First-principles data

r2SCAN+rVV10 run on CsNaNp2Cl8 (C2/m) finished: first-neighbor distance r(Np–Cl) = 2.70 Å, first-neighbor distance r(Na–Cl) = 2.73 Å, first-neighbor distance r(Cs–Cl) = 3.45 Å
r²SCAN run on Mo₄Mn₃ (P6/mmm) finished: first-neighbor distance r(Mo–Mo) = 2.38 Å, first-neighbor distance r(Mn–Mn) = 2.44 Å, first-neighbor distance r(Mo–Mn) = 2.74 Å
r²SCAN run on TaNiRhPt (I4̄m2) finished: first-neighbor distance r(Ni–Rh) = 2.71 Å, first-neighbor distance r(Ta–Pt) = 2.71 Å, first-neighbor distance r(Ta–Rh) = 2.71 Å
r2SCAN+rVV10 run on Tl₃NpTi₂Te₆ (C2/m) finished: first-neighbor distance r(Ti–Te) = 2.86 Å, first-neighbor distance r(Np–Te) = 3.08 Å, first-neighbor distance r(Tl–Te) = 3.29 Å
r²SCAN run on K3IF8 (I4/mmm) finished: first-neighbor distance r(I–F) = 2.13 Å, first-neighbor distance r(K–F) = 2.68 Å
r2SCAN+rVV10 run on Tl₄SeIF (P2₁/m) finished: first-neighbor distance r(Tl–F) = 2.45 Å, first-neighbor distance r(Tl–Se) = 2.94 Å, first-neighbor distance r(Tl–I) = 3.48 Å
r²SCAN run on LaZnF5 (C2/c) finished: first-neighbor distance r(Zn–F) = 1.95 Å, first-neighbor distance r(La–F) = 2.29 Å
r²SCAN run on ZnNi2O3(O2) (C2/m) finished: first-neighbor distance r(O–O) = 1.36 Å, first-neighbor distance r(Zn–O) = 1.87 Å, first-neighbor distance r(Ni–O) = 1.88 Å
r²SCAN run on LaIr₁₂B₆ (R3̄m) finished: first-neighbor distance r(Ir–B) = 2.21 Å, first-neighbor distance r(La–Ir) = 3.31 Å
r2SCAN+U run on KLaPuBr6 (P-31c) finished: first-neighbor distance r(La–Br) = 2.96 Å, first-neighbor distance r(Pu–Br) = 3.02 Å, first-neighbor distance r(K–Br) = 3.32 Å
r2SCAN+rVV10 run on Ag₂PSe₅ (P1) finished: first-neighbor distance r(P–Se) = 2.23 Å, first-neighbor distance r(Se–Se) = 2.35 Å, first-neighbor distance r(Ag–Se) = 2.54 Å
r2SCAN+U run on FrAmW₂O₈ (P1̄) finished: first-neighbor distance r(W–O) = 1.78 Å, first-neighbor distance r(Am–O) = 2.35 Å, first-neighbor distance r(Fr–O) = 3.00 Å
r²SCAN run on BaCa₂YPd (P4/mmm) finished: first-neighbor distance r(Y–Pd) = 2.74 Å, first-neighbor distance r(Ca–Pd) = 2.93 Å, first-neighbor distance r(Ba–Ca) = 4.01 Å
r²SCAN run on Na₅Sn₂ (R3̄m) finished: first-neighbor distance r(Sn–Sn) = 2.98 Å, first-neighbor distance r(Na–Na) = 3.16 Å
r²SCAN run on K₇Au₃O₂ (I4/mmm) finished: first-neighbor distance r(K–O) = 2.55 Å, first-neighbor distance r(K–Au) = 3.36 Å
r2SCAN+rVV10 run on PtBi2 (P31m) finished: first-neighbor distance r(Pt–Bi) = 2.74 Å
r²SCAN run on CaBi₂TiO₆ (R3) finished: first-neighbor distance r(Ti–O) = 1.89 Å, first-neighbor distance r(Bi–O) = 2.20 Å, first-neighbor distance r(Ca–O) = 2.24 Å
r²SCAN run on BaCa₄Au₄ (P4₂/n) finished: first-neighbor distance r(Au–Au) = 2.88 Å, first-neighbor distance r(Ca–Au) = 2.98 Å, first-neighbor distance r(Ba–Au) = 3.32 Å
r²SCAN run on Zr₂Cr₃Si (Cmcm) finished: first-neighbor distance r(Cr–Cr) = 2.48 Å, first-neighbor distance r(Cr–Si) = 2.58 Å, first-neighbor distance r(Zr–Cr) = 2.94 Å
r2SCAN+U run on Rb₃Cu₂CoCl₉ (P3̄m1) finished: first-neighbor distance r(Cu–Cl) = 2.42 Å, first-neighbor distance r(Co–Cl) = 2.44 Å, first-neighbor distance r(Rb–Cl) = 3.44 Å
r²SCAN run on YSc₂MgRh₄ (R3̄m) finished: first-neighbor distance r(Sc–Rh) = 2.64 Å, first-neighbor distance r(Mg–Rh) = 2.74 Å, first-neighbor distance r(Y–Rh) = 2.82 Å
r²SCAN run on Pd₅Sb (C2/m) finished: first-neighbor distance r(Pd–Sb) = 2.76 Å, first-neighbor distance r(Pd–Pd) = 2.77 Å
r2SCAN+rVV10 run on Ca₂YGaTe₅ (Cmc2₁) finished: first-neighbor distance r(Ga–Te) = 2.55 Å, first-neighbor distance r(Y–Te) = 3.01 Å, first-neighbor distance r(Ca–Te) = 3.19 Å
r²SCAN run on GdTcSi (P4/nmm) finished: first-neighbor distance r(Tc–Si) = 2.46 Å, first-neighbor distance r(Gd–Tc) = 2.95 Å
r2SCAN+U run on CrP₄O₁₂ (P1̄) finished: first-neighbor distance r(P–O) = 1.45 Å, first-neighbor distance r(Cr–O) = 1.87 Å
r2SCAN+rVV10 run on CH₄N₈O₄ (Pc) finished: first-neighbor distance r(H–N) = 1.01 Å, first-neighbor distance r(O–N) = 1.22 Å, first-neighbor distance r(N–N) = 1.27 Å, first-neighbor distance r(C–N) = 1.31 Å
r2SCAN+rVV10 run on La₂MgAlTe₅ (Cmc2₁) finished: first-neighbor distance r(Al–Te) = 2.58 Å, first-neighbor distance r(Mg–Te) = 2.87 Å, first-neighbor distance r(La–Te) = 3.25 Å
r2SCAN+U run on Zn2MnSiO6 (P21) finished: first-neighbor distance r(Si–O) = 1.61 Å, first-neighbor distance r(Mn–O) = 1.82 Å, first-neighbor distance r(Zn–O) = 1.90 Å
r²SCAN run on Y₂Hf₃Si₄ (P2₁/c) finished: first-neighbor distance r(Si–Si) = 2.53 Å, first-neighbor distance r(Hf–Si) = 2.68 Å, first-neighbor distance r(Y–Si) = 2.88 Å
r2SCAN+U run on FeOF (P21) finished: first-neighbor distance r(Fe–O) = 1.86 Å, first-neighbor distance r(Fe–F) = 2.05 Å
r²SCAN run on MgHfZr₂ (R3m) finished: first-neighbor distance r(Hf–Zr) = 3.14 Å, first-neighbor distance r(Mg–Mg) = 3.18 Å
r²SCAN run on LaGaSi (Pmma) finished: first-neighbor distance r(Si–Si) = 2.39 Å, first-neighbor distance r(Ga–Si) = 2.42 Å, first-neighbor distance r(La–Si) = 3.19 Å